Q: What does r²SCAN give for the (101) surface of PtSe (P42/mmc)?
A: The surface energy γ is 0.74 J/m^2.